r²SCAN run on NdGdOs₂P₂O₂ [P4mm] finished: sizes of spin moments without the 4f moments of Nd (with spin-orbit coupling, Gd) = 6.83 μB